DFT results

Task: estimate the SevenNet-0 (machine-learned potential) result for FePd6Sb (#123).
Answer: volume 15.7 Å³ per atom